zinc-blende indium(III) phosphide in F-43m, #216, Si interstitial defect (Si_i)
functional: r2SCAN+rVV10
remark: with one P atom pushed out of its site, with the framework broken
binding energy of one added Si atom: -3.59 eV

CdHg3Te4 in P-43m, #215, Si interstitial defect (Si_i)
functional: r2SCAN+rVV10
binding energy of one added Si atom: -2.45 eV
volume that one added Si atom takes up: 31.8 Å³
change of the cell's net moment with one Si atom added: 0.00 μB